DFT results

MgZrN2 (R-3m), under 15 GPa; sX-LDA; calculated lowest direct band-gap energy E_dir 2.785 eV
TaCo2 (Fd-3m), (001) biaxial strain, ε∥ = +1.5%, ε⊥ = 0; GGA-PBEsol; density of states within about 0.2 eV of the Fermi energy 1.422 states/eV per atom; spin polarisation of the electronic states near the Fermi level -20.38 %; maximum local spin moment 0.353 Bohr magnetons; total energy per atom referenced to zero strain 10.22 meV atom⁻¹; mean in-plane stress σ∥ (positive = tensile) 8.589 GPa